{"formula": "Rb3Sc3HfS8", "sg": "R-3m", "xc": "r2SCAN+rVV10", "unit-cell volume (hexagonal axes) [Å³]": 1131, "number of atoms in the cell": 45, "volume per atom [Å³]": 25.13}
{"formula": "Ba2AsH", "sg": "P4/nmm", "xc": "vdW-DF3-opt2", "unit-cell volume (8 atoms) [Å³]": 223.1, "volume per atom [Å³]": 27.89}
{"formula": "Mn3Cr5O16", "sg": "Cm", "xc": "r2SCAN+U", "unit-cell volume [Å³]": 493.0, "number of formula units Z": 2}
{"formula": "La4CO4", "sg": "R-3m", "xc": "DFT (r2SCAN)", "unit-cell volume (hexagonal axes, 27 atoms) [Å³]": 480.3}
{"formula": "CdHg2ZnTeS3", "sg": "Amm2", "xc": "MACE-MPA-0 (machine-learned potential)", "unit-cell volume [Å³]": 439.3, "number of atoms in the cell": 16}
{"formula": "CaMn2O8", "sg": "P-3m1", "xc": "MACE-MPA-0+D3(BJ) (machine-learned potential)", "unit-cell volume [Å³]": 171.6, "number of atoms in the cell": 11}
{"formula": "ReO3-type ScF3", "xc": "PET-MAD-S 1.6 (machine-learned potential)", "unit-cell volume [Å³]": 65.47, "number of atoms in the cell": 4}
{"formula": "Mn2CoGa", "sg": "F-43m", "xc": "PET-OMat-S (machine-learned potential)", "unit-cell volume [Å³]": 191.8, "number of atoms in the cell": 16}
{"formula": "FeGa", "sg": "Pm-3m", "xc": "DFT (LDA)", "unit-cell volume [Å³]": 22.74, "number of formula units Z": 1}
{"formula": "Rb2Li2TiS4", "sg": "C222", "xc": "hybrid DFT (HSE06)", "unit-cell volume [Å³]": 465.8, "number of atoms in the cell": 18, "volume per atom [Å³]": 25.88}
{"formula": "CaAuMgZnGa", "sg": "C2", "xc": "DFT-PBEsol", "unit-cell volume [Å³]": 201.4, "number of atoms in the cell": 10, "volume per atom [Å³]": 20.14}
{"formula": "Cu3Co4O7", "sg": "P-3m1", "xc": "r2SCAN+U", "unit-cell volume [Å³]": 283.1, "number of formula units Z": 2}
{"formula": "Mg3Cd2O5", "sg": "P2/m", "xc": "DFT (r2SCAN)", "unit-cell volume (80 atoms) [Å³]": 888.0}
{"formula": "ZrGeTe4", "sg": "Cmc21", "xc": "r2SCAN+rVV10", "unit-cell volume [Å³]": 718.8, "number of atoms in the cell": 24}
{"formula": "Nb5Ru3", "sg": "Cmmm", "xc": "PET-OMat-S (machine-learned potential)", "unit-cell volume (16 atoms) [Å³]": 264.8, "volume per atom [Å³]": 16.55}
{"formula": "Ca2Pd3Ga4Sn", "sg": "P-4m2", "xc": "DFT (r2SCAN)", "unit-cell volume [Å³]": 197.1, "number of formula units Z": 1}
{"formula": "In3Al2AsSb4", "sg": "R3m", "xc": "optPBE-vdW", "unit-cell volume (hexagonal axes) [Å³]": 985.6, "number of formula units Z": 3}
{"formula": "Ca2MgWO6", "sg": "R3", "xc": "DFT-PBEsol", "unit-cell volume (hexagonal axes, 30 atoms) [Å³]": 349.2, "volume per atom [Å³]": 11.64}
{"formula": "CaNiSi2", "sg": "Cmcm", "xc": "DFT (r2SCAN)", "unit-cell volume [Å³]": 266.7, "number of atoms in the cell": 16}
{"formula": "TaW2Mo2C5", "sg": "P3m1", "xc": "MACE-MPA-0 (machine-learned potential)", "unit-cell volume [Å³]": 105.2, "number of formula units Z": 1}
{"formula": "Si2N2H3Cl13", "sg": "P1", "xc": "PBE+D3", "unit-cell volume [Å³]": 498.6, "number of formula units Z": 1}
{"formula": "leningradite PbCu3V2O8Cl2", "xc": "DFT (r2SCAN)", "unit-cell volume [Å³]": 923.5, "number of atoms in the cell": 64}
{"formula": "In2AlPAs2", "sg": "P3m1", "xc": "DFT-PBEsol", "unit-cell volume (6 atoms) [Å³]": 152.3}
{"formula": "EuPb3", "sg": "Pm-3m", "xc": "SevenNet-0 (machine-learned potential)", "remark": "not the ground state", "unit-cell volume (Z = 1) [Å³]": 123.7, "volume per atom [Å³]": 30.91}